Calculated properties

orthorhombic C2CoFeLu2 in No. 47 by PET-OMat-S (machine-learned potential) => volume of the unit cell (Z = 1) 86.02 Å³
HgSb2S4 in C2/m by PET-OMat-S+D3(BJ) (machine-learned potential) => volume of the unit cell (28 atoms) 679.0 Å³, volume per atom 24.25 Å³
trigonal AsIn3P2 in No. 156 by PET-OMAD-S (machine-learned potential) => cell volume 157.9 Å³, number of atoms in the cell 6
trigonal Cl6LiRbTe in No. 149 by r²SCAN+D3(BJ) => unit cell volume (Z = 1) 272.4 Å³, volume per atom 30.26 Å³
orthorhombic BiNb2Ti in No. 63 by r2SCAN => unit cell volume (16 atoms) 321.1 Å³
cubic BeTe4Zn3 in No. 215 by PBEsol => unit cell volume (Z = 1) 210.8 Å³, volume per atom 26.35 Å³
triclinic GeO8Si3 in No. 1 by MACE-MPA-0+D3(BJ) (machine-learned potential) => unit-cell volume 194.3 Å³, number of formula units Z 1, volume per atom 16.19 Å³
Cs2OsBr6 in Fm-3m by r2SCAN => unit cell volume 1248 Å³, number of formula units Z 4